r²SCAN with HSE06 band edges run on ZnGeAsP [Cc], Ge vacancy, in the growth that favours it most finished: formation energy with the Fermi level at midgap = 1.66 eV
HSE06 run on silver hexafluorophosphate [R-3m] finished: computed smallest direct gap = 5.84 eV, computed Eg (with SOC) = 5.62 eV, computed minimum direct band gap with spin-orbit coupling = 5.64 eV